Simulation summary

## NdCo12B6 (R-3m)
r2SCAN results
remark: 4f moments left out
largest local moment: 1.35 μ_B
volume magnetization μ_0M: 0.60 T
spin polarization ratio at the Fermi energy (absolute value): 28 %
ferromagnetic stabilization energy relative to the lowest competing magnetic order: 8 meV per magnetic atom
measured: saturation moment per atom 0.404 μB (5 K, at 5 T)

## ZnGaSnSb3 (Imm2)
r²SCAN + spin-orbit coupling results
remark: The undoped crystal's own electrons and holes change the coefficient by 10 μV/K or more up to 10¹⁹ per cm³ at 300 K, up to 10²⁰ at 600 K and up to 10²⁰ at 900 K, and the second set's often at heavier doping and lower temperature too. Those values, of which some even have their sign reversed, hang on the gap, and on giving electrons and holes the same relaxation time. r2SCAN can close a real gap
intrinsic carrier concentration n_i at T = 300 K: 2.8e+18 cm⁻³
intrinsic carrier concentration n_i at T = 600 K: 1.3e+19 cm⁻³
intrinsic carrier concentration n_i at T = 900 K: 3.2e+19 cm⁻³

## Sc3HfSi8 (Pmm2)
r2SCAN results
real relative permittivity (n² − k²) at 633 nm: 1.4
imaginary part of the dielectric function at 633 nm: 23

## B2 RuAl (Pm-3m), substitutional Gd on the Ru site (GdRu), 25% Gd
HISS results
DOS near E_F (about ±0.4 eV): 0.327 states/eV per atom
spin polarization near the Fermi level: 6.82 %
total spin magnetic moment of the cell: 7.347 μ_B
max. atomic spin moment m_s: 7.117 μ_B

## TiIr7 (Fm-3m)
GFN1-xTB (tight binding) results
mean atomic volume: 15.0 Å³ per atom

## MgPo (F-43m)
HSE06+D3 results
computed smallest direct band-gap energy E_g,dir: 2.03 eV
computed band gap with SOC: 1.22 eV
ρ: 5.56 g/cm³
energy above the convex hull of competing phases: 81 meV atom⁻¹
measured: MgPo (NiAs type, P63/mmc): density 6.7 g/cm³ (calculated from lattice parameters)

## (011)-oriented Mn2CoSn surface (Imm2), Mn-terminated, with Sn beneath
r2SCAN results
workfunction: 3.72 eV

## YPd2Zn3 (P6/mmm)
r2SCAN results
maximum ρλ over the transport axes: 11.4 ×10⁻¹⁶ Ω m²

## RbBaTaSe4 (P2_1/m)
r²SCAN+rVV10 results
magnitude of the Ba quadrupole coupling constant: 31.9 MHz
highest Ba NQR frequency: 18.1 MHz
principal EFG component V_zz at the Ta site: -8.49 ×10²¹ V/m²
EFG asymmetry parameter η at the Ta site: 0.36
magnitude of the Ta quadrupole coupling constant: 651 MHz
highest Ta NQR frequency: 138 MHz

## Fe2MnGe (F-43m)
r2SCAN results
unscreened Drude plasma frequency ħω_p: 5.74 eV
lowest bulk plasmon energy: 19.24 eV
total solar absorptance of an opaque surface: 43 %
visible light transmittance of a 10 nm film: 30 %
interband ε_2 averaged over 800–2500 nm: 20

## CaUP2 (R-3m)
r2SCAN results
U 6d orbital occupancy per atom: 2.6
U 5f orbital occupancy per atom: 2.8
centroid of the occupied U 5f PDOS (E_F = 0): -1.06 eV
P 3p orbital occupancy per atom: 4.0
centroid of the occupied P 3p PDOS (E_F = 0): -2.44 eV

## LaY5Ag6 (Cmmm)
r2SCAN results
imaginary part of the interband dielectric function at 0.5 eV: 61
imaginary part of the interband dielectric function at 0.75 eV: 50
imaginary part of the interband dielectric function at 1 eV: 27
imaginary part of the interband dielectric function at 1.25 eV: 12
imaginary part of the interband dielectric function at 1.5 eV: 8.2
imaginary part of the interband dielectric function at 2 eV: 7.2

## KNa2BO3 (Pmmn), substitutional Mg on the Na site (MgNa)
r²SCAN with HSE06 band edges results
remark: further charges may be stable
number of singly occupied orbitals in the +1 charge state: 0.00
number of singly occupied orbitals in the 0 charge state: 1

## Sr2Ti7O16 (R-3), electron transport
HSE06 + spin-orbit coupling results
remark: The electrons are so heavy that they may hop rather than move in bands, which the calculation assumes
peak relaxation-time-normalized power factor at 300 K: 20 ×10¹⁰ W/(m K² s)

## CsNiI3 (P6_3/mmc)
r²SCAN+U+rVV10 results
separation of the two highest valence bands in the VBM spin channel: 0.04 eV

## IrCu8 (I4/mmm), -0.75% uniaxial strain along [110]
PBEsol results
lowest zone-centre optic mode frequency (negative when imaginary): 126.1 cm-1